crystal, space group, functional, result
magnesium cobalt arsenide Mg2Co3As, "R-3m, no. 166", rev-vdW-DF2, "conventional cell volume (hexagonal axes, 18 atoms) 241.1 Å³; volume per atom 13.39 Å³"
monoclinic KErW2O8, -, r²SCAN, conventional cell volume (Z = 4) 621.1 Å³